[r2SCAN shifted to the HSE06 gap] CuRuO5As (space group #2): calculated offset of the absorption onset above the band gap = 0.08 eV, direct absorption onset at α = 10 μm⁻¹ = 1.64 eV, linear absorption coefficient (direct transitions, 589 nm) = 12 per μm, ideal solar cell efficiency for a 0.5 μm thick absorber with direct absorption only = 29.3 %
[r2SCAN shifted to the HSE06 gap] NpCe4O10 (space group #139): calculated offset of the absorption onset above the band gap = 0.08 eV, direct absorption onset at α = 10 μm⁻¹ = 2.48 eV, linear absorption coefficient (direct transitions, 589 nm) = 2.1 per μm, ideal solar cell efficiency for a 0.5 μm thick absorber with direct absorption only = 19.8 %
[r2SCAN shifted to the HSE06 gap] SrGa2P2 (space group R-3m): calculated offset of the absorption onset above the band gap = 0.81 eV, direct absorption onset at α = 10 μm⁻¹ = 2.39 eV, linear absorption coefficient (direct transitions, 589 nm) = 4.4 per μm, ideal solar cell efficiency for a 0.5 μm thick absorber with direct absorption only = 9.8 %
[r2SCAN+rVV10 shifted to the HSE06 gap] potassium hexaiodotechnetate (K2TcI6) (space group #14): calculated offset of the absorption onset above the band gap = 0.04 eV, direct absorption onset at α = 10 μm⁻¹ = 2.29 eV, linear absorption coefficient (direct transitions, 589 nm) = 2.2 per μm, ideal solar cell efficiency for a 0.5 μm thick absorber with direct absorption only = 20.9 %